| Formula | Space group | Method | Computed band gap [eV] |
|---|---|---|---|
| intermetallic CoPtNi$_{4}$ | P2/m | r2SCAN+rVV10 | 0.00 |